DFT results

At the r2SCAN level, Ag2PdF5 (silver palladium fluoride) in C2/c shows a net magnetization of 0.00 μB/atom.
According to DD-RSH-CAM, BiCrCl6 (bismuth chromium chloride) in C2 has a net magnetization of 0.38 μB/atom.